Compound, Symmetry, System, Theory, Result
TiAu, -, "thin film exposing the (100) face, roughly 14 angstroms thick", SOGGA, work function 4.5 eV
AgCuPtO4, Imma, -, r2SCAN+U, resistivity times mean free path along worst axis 89.5 ×10⁻¹⁶ Ω m²; spin polarisation of current 98 %